[r²SCAN] Hf4InAlN2 (space group P-6m2): energy above the convex hull = 19 meV/atom, E_coh = 6.28 eV/atom, density of states at the Fermi level = 0.31 per eV per atom, bare electronic specific heat coefficient γ = 5.92 mJ/(mol K²), density ρ = 11.34 g/cm3, ΔH_f (incl. SOC) = -1.153 eV/atom
[r²SCAN] LaRhGe2 (space group Cmcm): heat capacity C_v at 50 K = 37.6 J/(mol K), heat capacity C_v at 100 K = 71.2 J/(mol K), heat capacity C_v at 200 K = 90.8 J/(mol K), heat capacity C_v at 298 K = 95.6 J/(mol K), heat capacity C_v at 600 K = 98.8 J/(mol K), heat capacity C_v at 1000 K = 99.2 J/(mol K)
[r²SCAN] cubic Co2Pd (space group Fd-3m, cubic): energy above the convex hull = 32 meV/atom, E_coh = 4.50 eV/atom, density of states at the Fermi level = 0.69 per eV per atom, bare electronic specific heat coefficient γ = 4.92 mJ/(mol K²), density ρ = 10 g/cm3
[PBEsol+DMFT] tetragonal Co8Ni (space group I4/mmm, tetragonal): coefficient of the T-linear term in the electronic heat capacity = 140.04 mJ/(mol K²)